{"compound": "Zr3Ir", "space_group": "Cmcm", "method": "DFT (r2SCAN)", "colour CIELAB (L*)": 80, "colour CIELAB (a*)": 0.00, "colour CIELAB (b*)": 2, "colour CIELAB (C*)": 2}
{"compound": "Al1 Au3 Cu4", "space_group": "#71", "method": "DFT (r2SCAN)", "colour CIELAB (L*)": 84, "colour CIELAB (a*)": 7, "colour CIELAB (b*)": 15, "colour CIELAB (C*)": 16}
{"compound": "Ba2 Bi3 Pd4 Pt1", "space_group": "#115", "method": "r²SCAN+rVV10", "colour CIELAB (L*)": 75, "colour CIELAB (a*)": -2, "colour CIELAB (b*)": 16, "colour CIELAB (C*)": 16}
{"compound": "Cu1 Ga1 In1", "space_group": "#47", "method": "DFT (r2SCAN)", "colour CIELAB (L*)": 89, "colour CIELAB (a*)": -1, "colour CIELAB (b*)": 0.00, "colour CIELAB (C*)": 1}